{"formula": "HfSr4O6", "sg": "No. 167", "xc": "r2SCAN0", "cell volume V (hexagonal axes, 66 atoms) [Å³]": 1022}
{"formula": "Mo2S2SeTe", "sg": "P3m1", "xc": "LDA", "volume of the unit cell [Å³]": 114.8, "number of atoms in the cell": 6}